MgPbZn3S5 [#160] / PW91 / cell volume (hexagonal axes, Z = 3) 710.4 Å³
ThTeF2 [P4/nmm] / r2SCAN+rVV10 / cell volume (Z = 2) 171.1 Å³
NaC [#71] / r2SCAN / cell volume 140.3 Å³ / number of atoms in the cell 8
Ta2Se [#129] / HSE06 / cell volume (Z = 2) 117.0 Å³